Calculated properties

Compound & Theory & Remark & Result \\
\hline
non-crystalline HfAlON (21.6 at.% Hf, 19.9 at.% Al, 29.2 at.% O and 29.2 at.% N) & r²SCAN+rVV10 & a learned potential made the glass; this method failed its lab check; its conductivities tend to be low & thermal conductivity (Allen-Feldman, 600 K) 0.968 W m⁻¹ K⁻¹ \\
non-crystalline germanium silicon oxide (Ge$_{0.55}$Si$_{0.45}$O$_2$) & r²SCAN+rVV10 & a learned potential made the glass; the cells have voids; this method failed its lab check; its conductivities tend to be low & thermal conductivity (Allen-Feldman, 100 K) 0.393 W m⁻¹ K⁻¹; thermal conductivity (Allen-Feldman, 150 K) 0.499 W m⁻¹ K⁻¹; thermal conductivity (Allen-Feldman, 200 K) 0.562 W m⁻¹ K⁻¹; thermal conductivity (Allen-Feldman, 250 K) 0.605 W m⁻¹ K⁻¹; thermal conductivity (Allen-Feldman, 400 K) 0.681 W m⁻¹ K⁻¹; thermal conductivity (Allen-Feldman, 500 K) 0.708 W m⁻¹ K⁻¹ \\
non-crystalline aluminum hafnium oxide (Hf/(Al+Hf) = 0.36) & r²SCAN+rVV10 & a learned potential made the glass; this method failed its lab check; its conductivities tend to be low & thermal conductivity (Allen-Feldman, 100 K) 0.373 W m⁻¹ K⁻¹; thermal conductivity (Allen-Feldman, 150 K) 0.575 W m⁻¹ K⁻¹; thermal conductivity (Allen-Feldman, 200 K) 0.740 W m⁻¹ K⁻¹; thermal conductivity (Allen-Feldman, 250 K) 0.866 W m⁻¹ K⁻¹; thermal conductivity (Allen-Feldman, 400 K) 1.08 W m⁻¹ K⁻¹; thermal conductivity (Allen-Feldman, 500 K) 1.16 W m⁻¹ K⁻¹ \\
non-crystalline Ge–Te–Se–S (18 at.% Ge, 27 at.% Te, 29 at.% Se and 26 at.% S) & r²SCAN+rVV10 & a learned potential made the glass; this method failed its lab check; its conductivities tend to be low & thermal conductivity (Allen-Feldman, 600 K) 0.137 W m⁻¹ K⁻¹ \\
non-crystalline SiLaON (36.1 at.% Si, 4.5 at.% La, 20.8 at.% O and 38.7 at.% N) & r²SCAN+rVV10 & a learned potential made the glass; this method failed its lab check; its conductivities tend to be low & thermal conductivity (Allen-Feldman, 100 K) 0.380 W m⁻¹ K⁻¹; thermal conductivity (Allen-Feldman, 150 K) 0.603 W m⁻¹ K⁻¹; thermal conductivity (Allen-Feldman, 200 K) 0.774 W m⁻¹ K⁻¹; thermal conductivity (Allen-Feldman, 250 K) 0.902 W m⁻¹ K⁻¹; thermal conductivity (Allen-Feldman, 400 K) 1.13 W m⁻¹ K⁻¹; thermal conductivity (Allen-Feldman, 500 K) 1.21 W m⁻¹ K⁻¹ \\
non-crystalline W-doped In$_2$O$_3$ (11 cation % W) & r²SCAN+rVV10 & a learned potential made the glass; this method failed its lab check; its conductivities tend to be low & thermal conductivity (Allen-Feldman, 100 K) 0.440 W m⁻¹ K⁻¹; thermal conductivity (Allen-Feldman, 150 K) 0.570 W m⁻¹ K⁻¹; thermal conductivity (Allen-Feldman, 200 K) 0.659 W m⁻¹ K⁻¹; thermal conductivity (Allen-Feldman, 250 K) 0.720 W m⁻¹ K⁻¹; thermal conductivity (Allen-Feldman, 400 K) 0.812 W m⁻¹ K⁻¹; thermal conductivity (Allen-Feldman, 500 K) 0.839 W m⁻¹ K⁻¹ \\
non-crystalline B$_{0.263}$C$_{0.5}$N$_{0.237}$:H (24 at.% H, density 3.118 g/cm³) & r²SCAN+rVV10 & a learned potential made the glass; the glass is under strong stress; this method failed its lab check; its conductivities tend to be low & thermal conductivity (Allen-Feldman, 100 K) 0.449 W m⁻¹ K⁻¹; thermal conductivity (Allen-Feldman, 150 K) 0.870 W m⁻¹ K⁻¹; thermal conductivity (Allen-Feldman, 200 K) 1.29 W m⁻¹ K⁻¹; thermal conductivity (Allen-Feldman, 250 K) 1.67 W m⁻¹ K⁻¹; thermal conductivity (Allen-Feldman, 400 K) 2.51 W m⁻¹ K⁻¹; thermal conductivity (Allen-Feldman, 500 K) 2.85 W m⁻¹ K⁻¹ \\
non-crystalline aluminum yttrium zirconium lanthanum oxide (Y/(Al+Y+Zr+La) = 0.15, Zr/(Al+Y+Zr+La) = 0.13, La/(Al+Y+Zr+La) = 0.1) & r²SCAN+rVV10 & a learned potential made the glass; this method failed its lab check; its conductivities tend to be low & thermal conductivity (Allen-Feldman, 600 K) 1.17 W m⁻¹ K⁻¹ \\